Computed values

PBE+U run on anatase TiO2 (I41/amd) finished: cell volume = 141.4 Å³, number of atoms in the cell = 12
r²SCAN+rVV10 run on Bi2Te (I41/amd) finished: unit cell volume (Z = 4) = 417.0 Å³
r2SCAN run on Mg3O4Zn (Cm) finished: cell volume = 188.8 Å³, number of formula units Z = 2, volume per atom = 11.80 Å³
PBEsol run on BeC4Mg (Cmmm) finished: unit cell volume (12 atoms) = 132.3 Å³
r2SCAN run on Sc3Al2BN6 (P3m1) finished: unit-cell volume = 141.4 Å³, number of formula units Z = 1
PBE run on CGe5Hf2Si4 (P3m1) finished: unit cell volume = 222.9 Å³, number of formula units Z = 1, volume per atom = 18.57 Å³
r2SCAN run on La2Zn3Ag5 (C2) finished: conventional cell volume = 428.4 Å³, number of atoms in the cell = 20
HSE06 run on AgHfSbSe4 (P4_122) finished: volume of the conventional unit cell (28 atoms) = 750.4 Å³